Simulation summary

Compound	Space group	Theory	Result
LiPdCl4	P-1	r2SCAN+rVV10	elastic constant C44 6.9 GPa; elastic constant C55 7.2 GPa; elastic constant C66 17.7 GPa; elastic constant C14 1.2 GPa; elastic constant C15 -0.1 GPa; elastic constant C16 0.9 GPa
Ga(NO2)(NO3)4	C2	r2SCAN+rVV10	elastic constant C11 38.4 GPa; elastic constant C12 10.6 GPa; elastic constant C13 14.4 GPa; elastic constant C22 28.8 GPa; elastic constant C23 15.6 GPa; elastic constant C33 35.1 GPa